Calculated properties

Compound & Space group & Method & Result \\
\hline
AgMnO$_2$ & No. 63 & r²SCAN+U & hull distance 0.0 meV per atom; density 6.41 g/cm3 \\
Pb$_2$AuUS$_5$ & No. 36 & r²SCAN+rVV10 & hull distance 53 meV per atom; cohesive energy 4.36 eV per atom; density 7.71 g/cm3; spin-orbit-corrected formation energy per atom -0.824 eV per atom \\
YAg$_5$S$_4$ & No. 71 & r2SCAN meta-GGA & hull distance 63 meV per atom; cohesive energy 3.67 eV per atom; density 5.97 g/cm3 \\
K$_2$HgZn$_2$Br$_6$ & No. 2 & r²SCAN+rVV10 & hull distance 61 meV per atom; cohesive energy 2.58 eV per atom; density 4.13 g/cm3; spin-orbit-corrected formation energy per atom -1.221 eV per atom \\